La47Ni15ZnC in Cm was studied in r2SCAN (remark: the magnetic order is undecided), where its maximum local moment m_max equals 0.12 μ_B, its saturation magnetization equals 0.02 T and its unsigned degree of spin polarisation at EF equals 2 %.
Within r2SCAN, Tm2MoO6 in C2/c is found to have a hole eff. mass (c direction) of 0.75 mₑ.
amorphous SiO2/largely crystalline HfO2 with an oxide layer of 75% Ca and 25% V was studied in r2SCAN with HSE06's opening (remark: a learned potential made the glass), where its computed slab band gap equals 3.513 eV.
Within r2SCAN+rVV10, CrSbS3 in P21/m is found to have a Cr-projected spin moment magnitude from a calculation with spin-orbit coupling of 2.83 μ_B and a net spin moment with SOC of 3.00 μB per formula unit.
Within r2SCAN, Ba5Hg in C2/m is found to have a density of states at the Fermi energy of 0.96 per eV per atom.
Within r2SCAN+rVV10, K2HgZn2Se4 in C2/m is found to have an average volume per atom of 25.8 A^3/atom.
Within r2SCAN, La3ZrIn12 in P4/mmm (remark: metallic, and in good metals electrons carry most of the heat) is found to have a K/G of 2.02, a longitudinal speed of sound of 3.61 km/s, a S-wave velocity VS of 1.97 km/s, a Debye velocity of 2.20 km/s, a T_Debye of 221 K and a κ_min of 0.48 W m-1 K-1.
Zn on Sn's site next to Zn on Sn's site in rutile SnO2 in P42/mnm was studied in HSE06 (remark: Zn_Sn–Zn_Sn(-4) may not be converged), where its association energy (positive if bound) for Zn_Sn^-2 + Zn_Sn^-2 ⇌ (Zn_Sn–Zn_Sn)^-4 equals -1.52 eV.